DFT results

Electrons in Y2Se2S in Cmcm was studied in r²SCAN + spin-orbit coupling (remark: The undoped crystal's own electrons and holes change the coefficient by 10 μV/K or more up to 10¹⁸ per cm³ at 900 K, and the second set's often at heavier doping and lower temperature too. Those values hang on the gap, and on giving electrons and holes the same relaxation time. r2SCAN usually makes a gap too narrow. HSE06 gives these bands a gap of 1.27 eV), where its Seebeck coefficient (1e+18 cm⁻³ doping, 300 K) equals -425 μV K⁻¹, its Seebeck coefficient (1e+19 cm⁻³ doping, 300 K) equals -233 μV K⁻¹ and its Seebeck coefficient (1e+20 cm⁻³ doping, 300 K) equals -79 μV K⁻¹. Holes in the valence band of PbLa3VO8 in Cmcm was studied in r²SCAN + spin-orbit coupling, where its Seebeck coefficient (1e+18 cm⁻³ doping, 300 K) equals 727 μV K⁻¹, its Seebeck coefficient (1e+19 cm⁻³ doping, 300 K) equals 529 μV K⁻¹, its Seebeck coefficient (1e+20 cm⁻³ doping, 300 K) equals 330 μV K⁻¹ and its Seebeck coefficient (1e+21 cm⁻³ doping, 300 K) equals 133 μV K⁻¹. Within HSE06 + spin-orbit coupling, holes in the valence band of CaCuScTe2Se in Cmcm is found to have a Seebeck coefficient (1e+18 cm⁻³ doping, 300 K) of 368 μV K⁻¹, a Seebeck coefficient (1e+19 cm⁻³ doping, 300 K) of 191 μV K⁻¹, a Seebeck coefficient (1e+20 cm⁻³ doping, 300 K) of 90 μV K⁻¹ and a Seebeck coefficient (1e+21 cm⁻³ doping, 300 K) of 26 μV K⁻¹. Holes in the valence band of barium yttrium oxide (BaY2O4) in Pnma was studied in r²SCAN + spin-orbit coupling, where its Seebeck coefficient (1e+18 cm⁻³ doping, 300 K) equals 668 μV K⁻¹, its Seebeck coefficient (1e+19 cm⁻³ doping, 300 K) equals 470 μV K⁻¹, its Seebeck coefficient (1e+20 cm⁻³ doping, 300 K) equals 279 μV K⁻¹ and its Seebeck coefficient (1e+21 cm⁻³ doping, 300 K) equals 119 μV K⁻¹. Holes in Mg4Nb2O9 in P-3c1 was studied in HSE06 + spin-orbit coupling, where its Seebeck coefficient (1e+18 cm⁻³ doping, 300 K) equals 679 μV K⁻¹, its Seebeck coefficient (1e+19 cm⁻³ doping, 300 K) equals 482 μV K⁻¹, its Seebeck coefficient (1e+20 cm⁻³ doping, 300 K) equals 296 μV K⁻¹ and its Seebeck coefficient (1e+21 cm⁻³ doping, 300 K) equals 145 μV K⁻¹. Holes in the valence band of diantimony trisulfide (Sb2S3) in P21/c was studied in HSE06 + spin-orbit coupling, where its Seebeck coefficient (1e+18 cm⁻³ doping, 300 K) equals 586 μV K⁻¹, its Seebeck coefficient (1e+19 cm⁻³ doping, 300 K) equals 390 μV K⁻¹, its Seebeck coefficient (1e+20 cm⁻³ doping, 300 K) equals 206 μV K⁻¹ and its Seebeck coefficient (1e+21 cm⁻³ doping, 300 K) equals 69 μV K⁻¹. CB electrons in Nb(S2)(P2S6) in Cmce was studied in HSE06 + spin-orbit coupling, where its Seebeck coefficient (1e+18 cm⁻³ doping, 300 K) equals -609 μV K⁻¹, its Seebeck coefficient (1e+19 cm⁻³ doping, 300 K) equals -411 μV K⁻¹, its Seebeck coefficient (1e+20 cm⁻³ doping, 300 K) equals -222 μV K⁻¹ and its Seebeck coefficient (1e+21 cm⁻³ doping, 300 K) equals -57 μV K⁻¹. Holes in CuHg2AlTe4 in Pmn21 was studied in HSE06 + spin-orbit coupling, where its Seebeck coefficient (1e+18 cm⁻³ doping, 300 K) equals 371 μV K⁻¹, its Seebeck coefficient (1e+20 cm⁻³ doping, 300 K) equals 99 μV K⁻¹ and its Seebeck coefficient (1e+21 cm⁻³ doping, 300 K) equals 23 μV K⁻¹. Within r²SCAN + spin-orbit coupling, CB electrons in HfGeTe in P4/nmm (remark: The undoped crystal's own electrons and holes change the coefficient by 10 μV/K or more up to 10²¹ per cm³ at 300 K, up to 10²¹ at 600 K and up to 10²¹ at 900 K, and the second set's often at heavier doping and lower temperature too. Those values, of which some even have their sign reversed, hang on the overlap, and on giving electrons and holes the same relaxation time. r2SCAN can close a real gap. HSE06 gives these bands no gap) is found to have a Seebeck coefficient (1e+20 cm⁻³ doping, 300 K) of -3 μV K⁻¹ and a Seebeck coefficient (1e+21 cm⁻³ doping, 300 K) of 1 μV K⁻¹. CB electrons in anti-K2NiF4-type Ba4Bi2O was studied in r²SCAN + spin-orbit coupling (remark: The undoped crystal's own electrons and holes change the coefficient by 10 μV/K or more up to 10¹⁸ per cm³ at 600 K and up to 10¹⁹ at 900 K, and the second set's often at heavier doping and lower temperature too. Those values hang on the gap, and on giving electrons and holes the same relaxation time. r2SCAN usually makes a gap too narrow. HSE06 gives these bands a gap of 0.48 eV), where its Seebeck coefficient (1e+18 cm⁻³ doping, 300 K) equals -306 μV K⁻¹, its Seebeck coefficient (1e+19 cm⁻³ doping, 300 K) equals -134 μV K⁻¹ and its Seebeck coefficient (1e+20 cm⁻³ doping, 300 K) equals -42 μV K⁻¹. CB electrons in Bi4V2O11 in P-1 was studied in HSE06 + spin-orbit coupling, where its Seebeck coefficient (1e+18 cm⁻³ doping, 300 K) equals -541 μV K⁻¹, its Seebeck coefficient (1e+19 cm⁻³ doping, 300 K) equals -347 μV K⁻¹, its Seebeck coefficient (1e+20 cm⁻³ doping, 300 K) equals -186 μV K⁻¹ and its Seebeck coefficient (1e+21 cm⁻³ doping, 300 K) equals -71 μV K⁻¹. Within HSE06 + spin-orbit coupling, holes in Mg4Te3Se in R3m is found to have a Seebeck coefficient (1e+18 cm⁻³ doping, 300 K) of 449 μV K⁻¹, a Seebeck coefficient (1e+19 cm⁻³ doping, 300 K) of 252 μV K⁻¹, a Seebeck coefficient (1e+20 cm⁻³ doping, 300 K) of 80 μV K⁻¹ and a Seebeck coefficient (1e+21 cm⁻³ doping, 300 K) of 46 μV K⁻¹. CB electrons in Ag2MgSnSe4 in I-4 was studied in HSE06 + spin-orbit coupling, where its Seebeck coefficient (1e+18 cm⁻³ doping, 300 K) equals -250 μV K⁻¹, its Seebeck coefficient (1e+19 cm⁻³ doping, 300 K) equals -93 μV K⁻¹ and its Seebeck coefficient (1e+20 cm⁻³ doping, 300 K) equals -26 μV K⁻¹. CB electrons in caesium magnesium fluoride (CsMgF3) in Pm-3m was studied in r²SCAN + spin-orbit coupling, where its Seebeck coefficient (1e+18 cm⁻³ doping, 300 K) equals -390 μV K⁻¹, its Seebeck coefficient (1e+19 cm⁻³ doping, 300 K) equals -201 μV K⁻¹ and its Seebeck coefficient (1e+20 cm⁻³ doping, 300 K) equals -62 μV K⁻¹. Within r²SCAN + spin-orbit coupling, CB electrons in MgZn3O4 in Pmn21 is found to have a Seebeck coefficient (1e+18 cm⁻³ doping, 300 K) of -322 μV K⁻¹, a Seebeck coefficient (1e+19 cm⁻³ doping, 300 K) of -143 μV K⁻¹ and a Seebeck coefficient (1e+20 cm⁻³ doping, 300 K) of -39 μV K⁻¹. Within r²SCAN + spin-orbit coupling, electrons in Ag2ZnSnS4 in I-42m (remark: The undoped crystal's own electrons and holes change the coefficient by 10 μV/K or more up to 10¹⁸ per cm³ at 900 K, and the second set's often at heavier doping and lower temperature too. Those values hang on the gap, and on giving electrons and holes the same relaxation time. r2SCAN usually makes a gap too narrow. HSE06 gives these bands a gap of 1.34 eV) is found to have a Seebeck coefficient (1e+18 cm⁻³ doping, 300 K) of -257 μV K⁻¹, a Seebeck coefficient (1e+19 cm⁻³ doping, 300 K) of -98 μV K⁻¹ and a Seebeck coefficient (1e+20 cm⁻³ doping, 300 K) of -29 μV K⁻¹.